Simulation summary

[r²SCAN] Fe2Ni8Rh in C2/m: mean Bader charge (Fe) = 0.55 e, mean Bader charge (Ni) = -0.07 e, mean Bader charge (Rh) = -0.51 e
[r²SCAN] Pd6AgZn2 in Fmmm: mean Bader charge (Pd) = -0.19 e, mean Bader charge (Ag) = 0.06 e, mean Bader charge (Zn) = 0.54 e
[r²SCAN] PuMgRuRh in F-43m: mean Bader charge (Pu) = 1.01 e, mean Bader charge (Mg) = 1.56 e, mean Bader charge (Ru) = -1.25 e, mean Bader charge (Rh) = -1.33 e
[r²SCAN] Zr4MoIn3 in P4/mmm: mean Bader charge (Zr) = 1.01 e, mean Bader charge (Mo) = -1.24 e, mean Bader charge (In) = -0.93 e
[r²SCAN] Pd8AlTe2 in C2/m: mean Bader charge (Pd) = -0.32 e, mean Bader charge (Al) = 1.94 e, mean Bader charge (Te) = 0.31 e
[r²SCAN] Ni2Ga2Ge in P-3m1: mean Bader charge (Ni) = -0.36 e, mean Bader charge (Ga) = 0.34 e, mean Bader charge (Ge) = 0.04 e
[r²SCAN] Pd2NiGa in Fmmm: mean Bader charge (Pd) = -0.38 e, mean Bader charge (Ni) = 0.12 e, mean Bader charge (Ga) = 0.64 e
[r²SCAN] ordered Ba1.5Sr0.5Ge in Ibam: mean Bader charge (Ba) = 1.10 e, mean Bader charge (Sr) = 1.22 e, mean Bader charge (Ge) = -2.26 e
[r²SCAN] AuCu3-type ThSn3: mean Bader charge (Th) = 1.54 e, mean Bader charge (Sn) = -0.51 e
[r2SCAN+rVV10] Sr6Bi2AsSe in P2_1/c: mean Bader charge (Sr) = 1.36 e, mean Bader charge (Bi) = -2.17 e, mean Bader charge (As) = -2.15 e, mean Bader charge (Se) = -1.66 e
[r²SCAN] La2Ag2Sn in Immm: mean Bader charge (La) = 1.35 e, mean Bader charge (Ag) = -0.91 e, mean Bader charge (Sn) = -0.88 e
[r2SCAN+rVV10] Sr2CaPd3Sb4 in P-4m2: mean Bader charge (Sr) = 1.43 e, mean Bader charge (Ca) = 1.34 e, mean Bader charge (Pd) = -0.73 e, mean Bader charge (Sb) = -0.51 e
[r²SCAN] Cu2TiS3 in Cc: mean Bader charge (Cu) = 0.59 e, mean Bader charge (Ti) = 1.76 e, mean Bader charge (S) = -0.98 e
[r2SCAN+rVV10] TcO2F3 in P-1: mean Bader charge (Tc) = 2.86 e, mean Bader charge (O) = -0.54 e, mean Bader charge (F) = -0.59 e
[r2SCAN+U] Mg30MnFeO32 in Pmmm: mean Bader charge (Mg) = 1.74 e, mean Bader charge (Mn) = 1.46 e, mean Bader charge (Fe) = 1.39 e, mean Bader charge (O) = -1.72 e
[r²SCAN] ZnTaO3F in P-1: mean Bader charge (Zn) = 1.43 e, mean Bader charge (Ta) = 3.01 e, mean Bader charge (O) = -1.22 e, mean Bader charge (F) = -0.78 e